Simulation summary

According to r2SCAN, In₄Sb₃As [Pm3̄m, #221] has a unit cell volume (8 atoms) of 215.6 Å³.
According to PBEsol, NbP [I4₁md, #109] has a unit cell volume of 124.3 Å³ and a number of atoms in the cell of 8.
At the HSE06 level, Li₂CaPbCl₆ [R3, #146] shows a conventional cell volume (hexagonal axes) of 738.0 Å³ and a number of formula units Z of 3.
According to PBEsol, Ru₂IrCo₄ [R3m, #160] has a unit cell volume (hexagonal axes, Z = 3) of 251.8 Å³.
According to optB88-vdW, MgZnSe2 [P4/mmm] has a unit cell volume of 80.40 Å³ and a number of atoms in the cell of 4.
At the r2SCAN level, LaGaO₂ [C2/m, #12] shows a cell volume V of 569.6 Å³ and a number of formula units Z of 8.
At the r2SCAN level, NaSbO3 [Im-3] shows a volume of the conventional unit cell of 458.0 Å³, a number of formula units Z of 8 and a volume per atom of 11.45 Å³.
According to PBEsol, CoNiCu4 [R-3m] has a unit cell volume (hexagonal axes, 18 atoms) of 236.8 Å³.
According to r2SCAN+rVV10, InSbGeTe4 [R3m] has a unit cell volume (hexagonal axes, 21 atoms) of 639.0 Å³.
At the r2SCAN+U+rVV10 level, Mo₂O₅ [Pmmn, #59] shows a volume of the conventional unit cell of 190.3 Å³, a number of atoms in the cell of 14 and a volume per atom of 13.59 Å³.
According to r2SCAN+D4, SbSeI [Pnma, #62] has a volume of the unit cell of 390.0 Å³ and a number of formula units Z of 4.
According to EAM (force field), Co₄Cu₅ [I4/mmm, #139] has a unit cell volume of 206.6 Å³, a number of atoms in the cell of 18 and a volume per atom of 11.48 Å³.
At the r2SCAN level, Ba₂Nb₂O₇ [C2/m, #12] shows a unit cell volume (Z = 2) of 448.2 Å³ and a volume per atom of 20.37 Å³.
According to r2SCAN+rVV10, Pd2Cd3 [Immm] has a unit cell volume of 173.5 Å³ and a number of formula units Z of 2.
According to SOGGA, Sc₂CoAg [P4/mmm, #123] has a unit cell volume of 67.51 Å³ and a number of atoms in the cell of 4.
At the PBE level, Sr₃VMoO₇ [I4mm, #107] shows a unit cell volume of 317.6 Å³, a number of atoms in the cell of 24 and a volume per atom of 13.23 Å³.